* K2TeI4 (space group I4/mmm, tetragonal): rSCAN conventional cell volume (Z = 2) 632.1 Å³
* Rh2GeS5 (space group P-1, triclinic): r²SCAN+rVV10 volume of the conventional unit cell 288.5 Å³, number of atoms in the cell 16, volume per atom 18.03 Å³
* SrIn5 (space group Cmmm, orthorhombic): r2SCAN conventional cell volume 332.1 Å³, number of formula units Z 2
* MgFeGeO4 (space group Imma, orthorhombic): r²SCAN+U cell volume V (28 atoms) 290.6 Å³, volume per atom 10.38 Å³
* Mg2C3 (space group C2/m, monoclinic): LDA cell volume (10 atoms) 104.5 Å³
* C12H22O2 (space group P21, monoclinic): r²SCAN+rVV10 unit cell volume 561.6 Å³, number of formula units Z 2, volume per atom 7.800 Å³
* ordered Cd0.8Zn0.2S (space group I-4m2, tetragonal): PBEsol volume of the unit cell (20 atoms) 470.3 Å³
* Zr7TaCo2Ni2 (space group Cmm2, orthorhombic): EAM (force field) conventional cell volume 423.2 Å³, number of atoms in the cell 24, volume per atom 17.64 Å³
* 10H-SiC (space group P3m1, trigonal): r²SCAN+rVV10 unit cell volume 206.2 Å³, number of atoms in the cell 20, volume per atom 10.31 Å³
* RhSnPb (space group Ima2, orthorhombic): r2SCAN cell volume (12 atoms) 251.1 Å³, volume per atom 20.93 Å³
* Rb2SnBr2I2 (space group I4/mmm, tetragonal): r2SCAN unit-cell volume 617.9 Å³, number of atoms in the cell 14
* SrCaHf7O16 (space group R3, rhombohedral): r2SCAN cell volume (hexagonal axes) 927.0 Å³, number of atoms in the cell 75, volume per atom 12.36 Å³
* K4ZnAs2 (space group R-3m, rhombohedral): r2SCAN volume of the conventional unit cell (hexagonal axes) 765.0 Å³, number of atoms in the cell 21
* Ba4Hf3ZrO10S2 (space group P4mm, tetragonal): MACE-MPA-0 (machine-learned potential) unit cell volume 335.8 Å³, number of formula units Z 1
* cementite (Fe3C) (space group Pnma, orthorhombic): r2SCAN unit cell volume (Z = 4) 154.4 Å³
* AlMoCo6 (space group P-6m2, hexagonal): PBE unit cell volume (Z = 1) 91.61 Å³
* VO2F (space group Cc): r2SCAN unit cell volume (Z = 4) 194.2 Å³
* Ca3ZnAl (space group Cmcm, orthorhombic): vdW-DF-cx volume of the unit cell 553.4 Å³, number of formula units Z 4, volume per atom 27.67 Å³
* La2BiAlO6 (space group P4/mmm): MACE-MPA-0 (machine-learned potential) unit cell volume 142.0 Å³, number of formula units Z 1, volume per atom 14.20 Å³
* Y4SnN5 (space group I4/m): PBEsol unit cell volume (20 atoms) 285.9 Å³
* ZnV7O17 (space group C2/m, monoclinic): r²SCAN+U volume of the unit cell (Z = 4) 1449 Å³
* V3O4 (space group Fdd2): r2SCAN cell volume V 563.9 Å³, number of formula units Z 8
* beta-RbSiH3: r²SCAN+SOC cell volume V 183.1 Å³, number of atoms in the cell 10
* Cu4In4Te3SeS4 (space group P1, triclinic): HSE06 volume of the conventional unit cell (16 atoms) 401.6 Å³